Simulation summary

We ran r²SCAN on HfMn5 (space group F-43m, cubic) and found that its max. atomic-sphere spin moment m_s is 3.87 Bohr magnetons.

When AgIrF6 (space group R-3, rhombohedral) is calculated with r²SCAN, the max. atomic-sphere spin moment m_s is 0.80 Bohr magnetons.

We ran r²SCAN on LaMnRhSi2 (space group I-4m2, tetragonal) and found that its max. atomic-sphere spin moment m_s is 3.39 Bohr magnetons.

We ran r²SCAN on Ti2Mn3Ga (space group P63/mmc, hexagonal) and found that its max. atomic-sphere spin moment m_s is 2.94 Bohr magnetons.

When Ni2FeSbO6 (space group R3, rhombohedral) is calculated with r²SCAN+U, the max. atomic-sphere spin moment m_s is 3.97 Bohr magnetons.

We ran r²SCAN on Mn2NiSn3 (space group Cmmm, orthorhombic) and found that its max. atomic-sphere spin moment m_s is 3.40 Bohr magnetons and its ΔE (lowest non-altermagnetic order minus lowest altermagnetic order) is -150 meV per magnetic atom.

In experiments on MnPd3 (long-period Cu3Au-type superlattice, I4/mmm), the ordered moment is 4.1 μB (powder, for Mn, neutron diffraction). When MnPd3 (space group Fm-3m) is calculated with r²SCAN, the max. atomic-sphere spin moment m_s is 4.23 Bohr magnetons.

When Rb2Mn2(SO4)3 (space group P213) is calculated with r²SCAN+U, the max. atomic-sphere spin moment m_s is 4.30 Bohr magnetons, the average spin splitting within 1 eV below the valence band maximum is 0.003 eV, the average spin splitting in the lowest 1 eV of unoccupied states is 0.002 eV and the ΔE (lowest non-altermagnetic order minus lowest altermagnetic order) is 0.0 meV per magnetic atom.

We ran r²SCAN on La2MnPt3Si4 (space group P-4m2, tetragonal) and found that its max. atomic-sphere spin moment m_s is 3.63 Bohr magnetons.

When CsCl-type CoGa is calculated with r²SCAN, the max. atomic-sphere spin moment m_s is 0.72 Bohr magnetons.

We ran r²SCAN+rVV10 on TlUSe2Cl (space group P21/m, monoclinic) and found that its max. atomic-sphere spin moment m_s is 1.87 Bohr magnetons.

When Mn2Ru3Ga (space group Cmmm, orthorhombic) is calculated with r²SCAN, the max. atomic-sphere spin moment m_s is 3.36 Bohr magnetons.

When LiEuPSe4 (space group Ama2, orthorhombic) is calculated with r²SCAN+rVV10, the max. atomic-sphere spin moment m_s is 6.83 Bohr magnetons and the ΔE (lowest non-altermagnetic order minus lowest altermagnetic order) is -0.9 meV per magnetic atom.

We ran r²SCAN on La5Co2Au (space group I4/mcm, tetragonal) and found that its max. atomic-sphere spin moment m_s is 1.03 Bohr magnetons and its ΔE (lowest non-altermagnetic order minus lowest altermagnetic order) is -31 meV per magnetic atom.

When BaCo2S3 (space group Cmcm, orthorhombic) is calculated with r²SCAN, the max. atomic-sphere spin moment m_s is 2.01 Bohr magnetons and the ΔE (lowest non-altermagnetic order minus lowest altermagnetic order) is -25 meV per magnetic atom.

We ran r²SCAN+U on Ba2MnPdO6 (space group R-3m, rhombohedral) and found that its max. atomic-sphere spin moment m_s is 2.65 Bohr magnetons.

When KCoP3O9 (space group P-6c2, hexagonal) is calculated with r²SCAN+U, the max. atomic-sphere spin moment m_s is 2.67 Bohr magnetons, the average spin splitting within 1 eV below the valence band maximum is 0.004 eV, the average spin splitting in the lowest 1 eV of unoccupied states is 0.00 eV and the ΔE (lowest non-altermagnetic order minus lowest altermagnetic order) is 0.0 meV per magnetic atom.

When SrYCu2O5 (space group P4/mmm, tetragonal) is calculated with r²SCAN, the max. atomic-sphere spin moment m_s is 0.64 Bohr magnetons.

When BaMo(AsO4)2 (space group P-3) is calculated with r²SCAN+U, the max. atomic-sphere spin moment m_s is 1.15 Bohr magnetons.

When CoFeRhSe4 (space group P4122, tetragonal) is calculated with r²SCAN, the max. atomic-sphere spin moment m_s is 3.12 Bohr magnetons, the average spin splitting within 1 eV below the valence band maximum is 0.045 eV, the average spin splitting in the lowest 1 eV of unoccupied states is 0.036 eV and the ΔE (lowest non-altermagnetic order minus lowest altermagnetic order) is 12 meV per magnetic atom.

When Li2Cu2F5 (space group P-1, triclinic) is calculated with r²SCAN+U, the max. atomic-sphere spin moment m_s is 0.51 Bohr magnetons.

When Na2Cu2PuTe4 (space group C2/m, monoclinic) is calculated with r²SCAN+rVV10, the max. atomic-sphere spin moment m_s is 4.72 Bohr magnetons.

We ran r²SCAN+rVV10 on C6H14Cl2MnN2O4 (space group P21) and found that its max. atomic-sphere spin moment m_s is 4.21 Bohr magnetons, its average spin splitting within 1 eV below the valence band maximum is 0.000 eV, its average spin splitting in the lowest 1 eV of unoccupied states is 0.003 eV and its ΔE (lowest non-altermagnetic order minus lowest altermagnetic order) is -0.1 meV per magnetic atom.

We ran r²SCAN+rVV10 on KTl2TcI8 (space group P2/m, monoclinic) and found that its max. atomic-sphere spin moment m_s is 2.04 Bohr magnetons.